DFT results

Formula, Space group, Case, observed, Theory, Result
ordered Mg0.75Zn0.25O, "C2/m, monoclinic", "(100) biaxial strain, ε = -1.5%", -, PET-OMAD-S (machine-learned potential), isotropic average of the lattice thermal conductivity tensor at room temperature 14.34 W/m-K; orientation-averaged phonon thermal conductivity at room temperature for isotopically pure material 15.00 W/m-K
zinc-blende SeZn, "F-43m, cubic", -, "thermal conductivity 18 W/(m K) (300 K, CVD material)", PET-MAD-S 1.6 (machine-learned potential), isotropic average of the lattice thermal conductivity tensor at room temperature 21.46 W/m-K; orientation-averaged phonon thermal conductivity at room temperature for isotopically pure material 22.90 W/m-K
2H-CuO2Sc, "P63/mmc, hexagonal", -, -, PET-OMat-S+D3(BJ) (machine-learned potential), isotropic average of the lattice thermal conductivity tensor at room temperature 21.99 W/m-K; in-plane (⊥ c) lattice thermal conductivity at room temperature 20.04 W/m-K; κph ∥ c at room temperature 25.90 W/m-K; orientation-averaged phonon thermal conductivity at room temperature for isotopically pure material 22.63 W/m-K